DFT results

orthorhombic La4Ni3Cu (space group Pmm2) was studied in r2SCAN, where its ρ × λ (worst axis) equals 20.6 ×10⁻¹⁶ Ω m². trigonal Zr10GaSb6 (space group P-31m) was studied in r2SCAN, where its ρ × λ (worst axis) equals 49.6 ×10⁻¹⁶ Ω m². orthorhombic NiAsS (nickel arsenic sulfide) (space group Pmn2_1) was studied in r2SCAN, where its ρ × λ (worst axis) equals 24.9 ×10⁻¹⁶ Ω m² and its spin polarisation of the current equals 29 %. Within r2SCAN, Ca2Ir2Zn3 (space group C2/m) is found to have a ρ × λ (worst axis) of 28.0 ×10⁻¹⁶ Ω m². Within r2SCAN, orthorhombic Ta5Nb2W (space group Pbam) is found to have a ρ × λ (worst axis) of 13.5 ×10⁻¹⁶ Ω m². monoclinic La4RhInGe4 (space group C2/m) was studied in r2SCAN, where its ρ × λ (worst axis) equals 70.8 ×10⁻¹⁶ Ω m² and its spin polarisation of the current equals -4 %. Within r2SCAN, rhombohedral Hf2Ti3Cu2 (space group R3m) is found to have a ρ × λ (worst axis) of 28.3 ×10⁻¹⁶ Ω m². Within r2SCAN, tetragonal CoNi2Al3 (space group P4/mmm) is found to have a ρ × λ (worst axis) of 14.2 ×10⁻¹⁶ Ω m² and a spin polarisation of the current of 36 %. monoclinic BaNi2Ge2 (space group C2/m) was studied in r2SCAN, where its ρ × λ (worst axis) equals 24.2 ×10⁻¹⁶ Ω m². Ca3Au2Ga4 (space group C2/m) was studied in r2SCAN, where its ρ × λ (worst axis) equals 36.0 ×10⁻¹⁶ Ω m². tetragonal FeRh4Ir4 (space group I4/mmm) was studied in r2SCAN, where its ρ × λ (worst axis) equals 8.61 ×10⁻¹⁶ Ω m² and its spin polarisation of the current equals -6 %. monoclinic Ti2NiP (space group P2_1/m) was studied in r2SCAN, where its ρ × λ (worst axis) equals 35.6 ×10⁻¹⁶ Ω m². tetragonal Sc2VInC (space group P4/mmm) was studied in r2SCAN, where its ρ × λ (worst axis) equals 39.6 ×10⁻¹⁶ Ω m² and its spin polarisation of the current equals 61 %. Within r2SCAN, rhombohedral La4Zn2GaAl (space group R-3m) is found to have a ρ × λ (worst axis) of 27.5 ×10⁻¹⁶ Ω m². Within r2SCAN, La4Ir2S (space group C2/m) is found to have a ρ × λ (worst axis) of 88.3 ×10⁻¹⁶ Ω m². Within r2SCAN, Sr2Cu4GeSi3 (space group P-4m2) is found to have a ρ × λ (worst axis) of 19.4 ×10⁻¹⁶ Ω m². Y2ZnGa (space group P4/mmm) was studied in r2SCAN, where its ρ × λ (worst axis) equals 23.2 ×10⁻¹⁶ Ω m². orthorhombic Sc2PdGa (space group Pmma) was studied in r2SCAN, where its ρ × λ (worst axis) equals 41.0 ×10⁻¹⁶ Ω m². CuAuZn (space group I4mm) was studied in r2SCAN, where its ρ × λ (worst axis) equals 8.01 ×10⁻¹⁶ Ω m². monoclinic NaAmBO3 (space group C2/m) was studied in r2SCAN, where its ρ × λ (worst axis) equals 449 ×10⁻¹⁶ Ω m² and its spin polarisation of the current equals 100 %. monoclinic Ti2Nb3Cu2 (space group C2/m) was studied in r2SCAN, where its ρ × λ (worst axis) equals 15.7 ×10⁻¹⁶ Ω m² and its spin polarisation of the current equals 1 %. Within r2SCAN, tetragonal CaRhGe (space group P4/nmm) is found to have a ρ × λ (worst axis) of 19.5 ×10⁻¹⁶ Ω m². monoclinic Sc3GaTe2 (space group C2/m) was studied in r2SCAN, where its ρ × λ (worst axis) equals 64.4 ×10⁻¹⁶ Ω m². monoclinic Cs3Au3Tl (space group C2/m) was studied in r2SCAN, where its ρ × λ (worst axis) equals 176 ×10⁻¹⁶ Ω m².